Calculations on amorphous P10Se60Te30 with r2SCAN+rVV10 (remark: a learned potential made the glass; its conductivities tend to be high) yield a Cahill-Pohl minimum thermal conductivity at 300 K of 0.25 W/(m K), a Cahill-Pohl minimum thermal conductivity at high temperature of 0.25 W/(m K), a longitudinal speed of sound of 2.19 km/s and a transverse speed of sound of 1.16 km/s.

With r2SCAN+rVV10, we obtain for amorphous B59N30H11 at 1.821 g/cm³ (remark: a learned potential made the glass) a Cahill-Pohl minimum thermal conductivity at 300 K of 1.6 W/(m K), a Cahill-Pohl minimum thermal conductivity at high temperature of 2.5 W/(m K), a longitudinal speed of sound of 9.28 km/s and a transverse speed of sound of 5.55 km/s.

With r2SCAN+rVV10, we obtain for amorphous Sn25.2Ga7.3Zr2.1O65.5 (remark: a learned potential made the glass) a Cahill-Pohl minimum thermal conductivity at 300 K of 1.0 W/(m K), a Cahill-Pohl minimum thermal conductivity at high temperature of 1.2 W/(m K), a longitudinal speed of sound of 5.52 km/s and a transverse speed of sound of 2.84 km/s.

Calculations on amorphous germanium-silicon-arsenic-selenium (17 at.% Ge, 15 at.% Si, 8 at.% As and 60 at.% Se) with r2SCAN+rVV10 (remark: a learned potential made the glass; its conductivities tend to be high) yield a Cahill-Pohl minimum thermal conductivity at 300 K of 0.29 W/(m K), a Cahill-Pohl minimum thermal conductivity at high temperature of 0.29 W/(m K), a longitudinal speed of sound of 2.39 km/s and a transverse speed of sound of 1.32 km/s.